Simulation summary

formula & space group & method & result \\
\hline
PbSnMoO6 & P312 & PBEsol & unit cell volume (Z = 1) 128.8 Å³ \\
zircon-type LuPO4 & I41/amd & vdW-DF-cx & unit cell volume (Z = 4) 275.8 Å³ \\
Cr19O48 & P-1, triclinic & r²SCAN+U & unit cell volume (67 atoms) 1043 Å³; volume per atom 15.57 Å³ \\
Pt3Cu & P4/mmm, tetragonal & TPSS & unit-cell volume 57.72 Å³; number of formula units Z 1 \\
Ti3Ge3S2O2 & C2, monoclinic & PBE & conventional cell volume 315.0 Å³; number of formula units Z 2 \\
Li2CdSi & P-6m2 & r2SCAN & cell volume 72.82 Å³; number of atoms in the cell 4; volume per atom 18.21 Å³ \\
SrCaGe & Pnma, orthorhombic & PBE & conventional cell volume (Z = 4) 372.2 Å³; volume per atom 31.02 Å³ \\
Sr3Cu2O4 & R-3m, rhombohedral & r2SCAN & volume of the conventional unit cell (hexagonal axes) 392.0 Å³; number of formula units Z 3 \\
CsK2Mg3F9 & Cmcm, orthorhombic & r²SCAN+rVV10 & unit cell volume (Z = 4) 813.6 Å³ \\
HfTiNb4Ga6 & C2/m, monoclinic & PBEsol & cell volume V (24 atoms) 387.1 Å³ \\
Li2MgZrSe3S & Pm, monoclinic & PET-MAD-S 1.6 (machine-learned potential) & unit cell volume 159.3 Å³; number of formula units Z 1 \\
CsGeH & P21/m, monoclinic & r2SCAN & unit cell volume (6 atoms) 169.7 Å³ \\
PdZnP4 & Pc & PW91 & unit cell volume 212.0 Å³; number of formula units Z 2; volume per atom 17.67 Å³ \\
Cd2HgS3 & P3m1, trigonal & PBEsol & unit-cell volume 299.0 Å³; number of atoms in the cell 12; volume per atom 24.91 Å³ \\
Nd2O3 & P-3m1 & SevenNet-0 (machine-learned potential) & cell volume V 78.41 Å³; number of formula units Z 1 \\
LaF3 & Pmmn & r2SCAN & conventional cell volume (8 atoms) 101.4 Å³ \\
Y2MoNbSi2 & P-4m2 & r²SCAN+D3(BJ)-ATM & unit cell volume 119.4 Å³; number of atoms in the cell 6 \\
C9Cl5N & P-1, triclinic & rVV10 & conventional cell volume 506.7 Å³; number of formula units Z 2 \\
LuVS4 & C2/c & r2SCAN & unit-cell volume 469.1 Å³; number of atoms in the cell 24; volume per atom 19.55 Å³ \\
TiTa4Mo & F-43m & HSE06 & volume of the unit cell 435.9 Å³; number of formula units Z 4 \\
RhTeCl & C2/m, monoclinic & vdW-DF3-opt2 & unit cell volume 274.7 Å³; number of atoms in the cell 12 \\
VOTe & Cmmm, orthorhombic & PET-OMat-S (machine-learned potential) & cell volume 219.0 Å³; number of formula units Z 4 \\
Pb4SF6 & R-3m, rhombohedral & r²SCAN+rVV10 & cell volume V (hexagonal axes, Z = 3) 618.8 Å³ \\
B3As2N & Cmc21, orthorhombic & r2SCAN & unit cell volume 256.6 Å³; number of atoms in the cell 24 \\